Simulation summary

formula; space group; system; functional; remark; result
triclinic C₈H₈N₄S; #2; -; r²SCAN+rVV10; -; conduction-band effective mass 7.60 m_e
film of P4/mmm TaRu (101) on R3̄m KPrS₂ (101̄4); -; -; r²SCAN+rVV10; this method failed a lab check: work of separation; W_sep 1.32 J/m²
monoclinic RuVO₄; #9; -; r²SCAN+U; -; heat of formation -1.84 eV/atom
monoclinic K₃Sb₂(NO₃)₂F₇; #12; holes; r²SCAN with spin–orbit coupling; The holes are so heavy that they may hop rather than move in bands, which the calculation assumes; "900 K Seebeck coefficient when doped to 1e+18 carriers per cubic centimeter 824 μV/K; 900 K Seebeck coefficient when doped to 1e+19 carriers per cubic centimeter 625 μV/K; 900 K Seebeck coefficient when doped to 1e+20 carriers per cubic centimeter 427 μV/K; 900 K Seebeck coefficient when doped to 1e+21 carriers per cubic centimeter 229 μV/K"
monoclinic Y₄Pt₃Ag; #6; -; r2SCAN meta-GGA; -; worst-axis ρ0λ 28.5 ×10⁻¹⁶ Ω m²
bixbyite indium(III) oxide; #206; Hᵢ, Δμ at the growth limit of lowest defect ΔHf; r²SCAN with HSE06 band edges; -; "E_form at the VBM (q = +1) -1.80 eV; E_form at the VBM (q = 0) 0.77 eV"
monoclinic BaBS₃; #14; -; HSE06 hybrid DFT; -; calculated smallest direct band-gap energy Eg,dir 3.88 eV
hexagonal La₅Sb₃; #193; -; r2SCAN meta-GGA; -; calculated E_gap 0.00 eV